Simulation summary

trigonal YLuZr (#156) by DFT-HSE06 -> volume per atom 28.7 Å³/atom
monoclinic Mg4(BH4)(BO3)2F (#14) by DFT-HSE06 -> calculated smallest direct band-gap energy Eg,dir 5.67 eV
tetragonal W2IrCo (#139) by MACE-MPA-0 (machine-learned potential) -> lowest zone-center optical phonon frequency (negative if imaginary) 114.3 cm⁻¹
orthorhombic Bi2O2S (#58), C replacing Bi by a hydrogen-like model (on r²SCAN's band mass) (remark: a hydrogen-like estimate) -> donor level below the CBM 0.00 eV
SrCa(CO3)2 (P21/m) by G₀W₀@r²SCAN (with r²SCAN's spin-orbit coupling added) -> calculated minimum direct band gap (G0W0+SOC) 8.11 eV, smallest vertical gap minus band gap by single-shot GW including spin-orbit effects 0.03 eV
trigonal WMo3Te2Se2S4 (#156), at T = 600 K by r²SCAN+rVV10 (remark: metallic, and in good metals electrons carry most of the heat; the lattice part leaves out scattering by electrons, so may be too high) -> lattice contribution to the thermal conductivity along a within one grain of size 100 nm 17 W/m-K, intragrain lattice thermal conductivity along b for a grain size of 100 nm 17 W/m-K, lattice thermal conductivity along the c axis within a single 100 nm grain 0.22 W/m-K
HfO2, V migration by the interstitial mechanism, polar orthorhombic, charge +2, unpaired electrons: 3 by RPA+ on HSE06's orbitals (remark: r2SCAN's barrier changed by +0.32 eV from the smaller supercell to the larger, so it may not be converged in the cell's size; this method missed its lab check) -> diffusion barrier along [0 0 1] 3.00 eV
hexagonal Hf3InB5 (#187) by DFT-r2SCAN -> shear modulus μ 113 GPa, Young's modulus E 282 GPa
monoclinic LaRhGa2 (#11) by DFT-r2SCAN -> partial DOS of La 5d states at EF per eV and La atom 0.66, partial DOS of La 4f states at EF per eV and La atom 0.073, partial DOS of Rh 4d states at EF per eV and Rh atom 0.34, partial DOS of Ga 4s states at EF per eV and Ga atom 0.064, partial DOS of Ga 4p states at EF per eV and Ga atom 0.35
tetragonal WPd9Cu2 (#123) by DFT-r2SCAN -> real permittivity ε′ at 633 nm -11, imaginary part of the dielectric constant at a wavelength of 633 nm 28
hexagonal Sc2AuC (#194) by DFT-r2SCAN -> shear modulus μ 44.9 GPa, Young's modulus E 119 GPa, Poisson's ratio 0.32, D_calc 7.41 g/cc, modulus of hydrostatic compression 112 GPa, elastic anisotropy (universal index) 0.23
GeS2 (Fdd2), (110) surface by DFT-r2SCAN -> γ_surf 0.31 J/m2
Tl2CeCl6 (P21/c) by r²SCAN+rVV10 -> electron DOS mass mde 39 m0, conduction-band effective DOS at 300 K 6.1e+21 per cm³, energy separation to the next conduction band 0.00 eV, mh* 1.7 m0, hole DOS effective mass 2.9 m0, effective density of states for holes at T = 300 K 1.2e+20 per cm³
monoclinic Bi2TeO6 (#14), at T = 300 K by DFT-r2SCAN -> frequency ω at which the normalized cumulative κL of 100 nm grains reaches 50% 42 cm⁻¹, frequency ω at which the normalized cumulative κL of 100 nm grains reaches 90% 238 cm⁻¹
AgI2Cl4 (Imm2) by r²SCAN+rVV10 -> E_exf 13.2 meV Å⁻², layer exfoliation energy (ΔE_exf) 86 meV per atom, monolayer density of states at the Fermi level 0.48 per eV per atom, work function difference ΔΦ between the two faces of the monolayer 0.43 eV, single-layer total magnetization 0.32 μB per formula unit
orthorhombic LiSrBi (#62), p-type conduction by HSE06 with spin–orbit coupling -> max. power factor/τ (T = 300 K) 2.7 ×10¹⁰ W/(m K² s), max. power factor/τ (T = 600 K) 8.4 ×10¹⁰ W/(m K² s), max. power factor/τ (T = 900 K) 15 ×10¹⁰ W/(m K² s)